At the r2SCAN+rVV10 level, C₁₂H₂₅Cl₃CuN₄ (space group R3) shows an energy of formation of -0.21 eV/atom.